{"compound": "TiSb3P", "space_group": "Pm", "method": "r2SCAN meta-GGA", "DOS within ~0.2 eV of EF [states/eV per atom]": 0.576}
{"compound": "ZnInPO", "space_group": "Pmc2₁", "system": "ε_[100] = -2.25%, uniaxial", "method": "v2-sregTM", "DOS within ~0.2 eV of EF [states/eV per atom]": 0.069}
{"compound": "Pd7Cd", "space_group": "Fm-3m", "system": "+2.4% uniaxial strain along [110], other dimensions held", "method": "r2SCAN meta-GGA", "DOS within ~0.2 eV of EF [states/eV per atom]": 1.381, "strain-induced change in total energy [meV per atom]": 6.216, "uniaxial stress (tension positive) [GPa]": 5.121}
{"compound": "Co₃Ni intermetallic", "space_group": "P6̄m2", "system": "pressure: 8 GPa", "method": "mBEEF", "DOS within ~0.2 eV of EF [states/eV per atom]": 0.724, "average band velocity magnitude at EF [10⁵ m/s]": 3.855, "spin polarization ratio near the Fermi energy [%]": -65.12, "largest local magnetic moment (spin contribution) [μB]": 1.788}